Calculations on B on Mg's site next to Li on Mg's site in MgO (space group Fm-3m) with DFT-HSE06 (remark: some electrons of B_Mg(-2) may be the host's own) yield a binding energy E_b (n-type limit, E_F = E_c, > 0 is attractive) of -0.02 eV.
With r2SCAN+DMFT at 600 K with a fixed double counting, we obtain for Th2FeRuC2H2 (space group Pmmm) (double counting: fixed, bands: r2scan, kelvin: 600) a smaller of the magnetic-ion shares of the valence and conduction band edge states in DMFT, taken as 0 when no gap exists or a wide band sets it of 0.00 %.
With DFT-r2SCAN, we obtain for K2BaNpO5 (space group Immm) a ΔE_hull of 11 meV atom⁻¹, a cohesion energy of 5.24 eV atom⁻¹, a volumetric mass density of 5.40 g/cm3 and a ΔE_f with SOC of -2.790 eV atom⁻¹.
Calculations on PbAt2 (space group P63mc) with r2SCAN shifted to the HSE06 gap with spin–orbit coupling yield a RI (long-wavelength limit) of 3.18, an optical permittivity ε_opt of 10.1, a n at 589 nm of 3.61, a birefringence in the long-wavelength limit of 0.290, a Δn(589 nm) of 0.177 and a lowest photon energy with direct absorption coefficient α_dir ≥ 1 μm⁻¹ of 0.94 eV.